Computed values

We ran HSE06+SOC on electrons in K2CuVS4 [Fddd] and found that its highest power factor normalised by the relaxation time at 300 K is 11 ×10¹⁰ W/(m K² s), its highest power factor normalised by the relaxation time at 600 K is 18 ×10¹⁰ W/(m K² s) and its highest power factor normalised by the relaxation time at 900 K is 21 ×10¹⁰ W/(m K² s).

We ran r2SCAN+U shifted to the HSE06 gap on Mg6MnFeO8 [P4/mmm] and found that its long-wavelength limit of the optical refractive index n_∞ is 1.84, its high-frequency dielectric constant ε_∞ is 3.38, its n at 589 nm is 1.87, its static electronic birefringence is 0.009, its birefringence (λ = 589 nm) is 0.012 and its Abbe number V_d is 36.